Simulation summary

| formula | symmetry | case | functional | remark | result |
|---|---|---|---|---|---|
| Sc4AgS2 | Cmcm, orthorhombic | - | DFT-r2SCAN | metallic, and in good metals electrons carry most of the heat | bulk over shear modulus 1.94; longitudinal sound speed 6.02 km/s; transverse sound speed 3.33 km/s; mean sound speed 3.71 km/s; Debye temperature 408 K; minimum lattice thermal conductivity 0.96 W/(m K) |
| LaPdCd | P-62m | - | DFT-r2SCAN | - | width of hyperbolic range 0.00 eV; mean interband ε2 from 800 to 2500 nm 36 |
| BaRhP | P213, cubic | - | DFT-r2SCAN | - | nearest neighbours (Rh–P) 2.33 Å; nearest neighbours (Ba–Rh) 3.05 Å |
| YSi3N5 | P212121, orthorhombic | point defect V_N, 4a position (0.18, 0.7, 0.7), optimal growth conditions for forming this defect | r2SCAN with HSE06 band edges | further charges may be stable | formation energy with Fermi level at valence band top (charge +3) -3.76 eV; formation energy with Fermi level at valence band top (charge +2) -2.09 eV; formation energy with Fermi level at valence band top (charge +1) -1.32 eV; formation energy with Fermi level at valence band top (charge 0) 2.35 eV; formation energy with Fermi level at valence band top (charge -1) 5.93 eV; formation energy with Fermi level at valence band top (charge -2) 10.77 eV |
| InGaAs2(112) [P-4m2] [zincblende (110)] on CdSnAs2(110) [I-42d], lattice match 3 | - | - | r2SCAN+rVV10 with dielectric-dependent hybrid r2SCAN band edges | not checked against measurements | valence offset (film less substrate) -0.02 eV; conduction offset (film less substrate) 0.39 eV |
| Sc2Mg2Ru | I4/mmm, tetragonal | - | DFT-r2SCAN | - | elastic constant (C11) 163 GPa; elastic constant (C12) 24.5 GPa; elastic constant (C13) 48.7 GPa; elastic constant (C33) 62.8 GPa; elastic constant (C44) 55.2 GPa; elastic constant (C66) 22.1 GPa |
| Ca2BeN2 | I4/mmm, tetragonal | - | DFT-HSE06 | - | lattice thermal conductivity in its best direction at 300 K by the Boltzmann equation in HSE06 15.58 W/(m K) |
| Ni3Cu3Sn2 | Pmmm | - | DFT-HSE06 | - | calculated band gap 0.00 eV |